Calculated properties

Task: estimate the PBEsol result for Si: silicon with 1 Al and 1 F added, in charge state +1, structure 0a6ecc.
Answer: energy from the start -0.31 eV

Q: What does DFT-r2SCAN give for SiC: 4H-SiC with 4 C and 1 H added, structure 6c70ca?
A: The energy from the start is -0.35 eV.

Q: What does PBEsol give for HfO2: the (−111) surface of monoclinic HfO2 with 1 O and 4 H added, structure 53e84e?
A: The energy from the start is -2.47 eV.

Task: estimate the DFT-r2SCAN result for SiO2: α-quartz with 2 B and 3 O added, in charge state −2, structure 416804.
Answer: energy from the start -2.49 eV

Q: What does PBEsol give for Al2O3: the α-Al2O3(0001) surface with 2 F, 2 O and 2 H added, structure 0584ef?
A: The energy from the start is -0.23 eV.